Calculations on 3C-aluminum nitride with a photovoltaic cell's simulation (drift-diffusion, with HSE06's gap and AMSET on r2SCAN's bands) yield a cell efficiency under the lamp of 0 %.
Calculations on N on S's site in Cd3SeS2 (Fdd2) (site 8a at 0 0 0.63) with r2SCAN+rVV10 with HSE06 band edges yield a unpaired electrons (charge +2) of 1, a unpaired electrons (charge +1) of 0.00, a unpaired electrons (charge 0) of 1 and a unpaired electrons (charge -1) of 0.00.
With r2SCAN+rVV10, we obtain for BaEuI2Br2 (P2/c) an electrons per atom (filled shells, Ba 5p) of 6.0, a band centre from the valence band top (filled shells, Ba 5p) of -14.67 eV, an electrons per atom (filled shells, Eu 5d) of 1.2, an electrons per atom (filled shells, Eu 4f) of 7.0, a band centre from the valence band top (filled shells, Eu 4f) of -0.06 eV and an electrons per atom (filled shells, I 5p) of 5.6.
With HSE06, we obtain for GaAl4N2As3 (I-4m2) (remark: without LO-TO splitting) a highest zone-center phonon frequency of 575 cm-1.
With HSE06, we obtain for rhombohedral Mn3Mg2STe4 (R3m) (remark: not the ground state) a volume of 31.0 Å³/atom.
With r2SCAN+rVV10, we obtain for rhombohedral Cs3Y3ZrS8 (R-3m) a formation energy of -2.12 eV/atom.
With r2SCAN+U+rVV10, we obtain for orthorhombic FeZrF7 (Cmc21) a largest atomic moment of 4.09 μB, a magnetisation of 0.00 T and a lead of parallel spins over the best other order of -51 meV per magnetic atom.
Calculations on aluminum in copper at 850 K with r²SCAN yield a free energy of segregation to grain boundaries of -0.149 eV, a segregation energy at the deepest site of -0.232 eV and a volume added per dissolved atom of 2.64 Å³.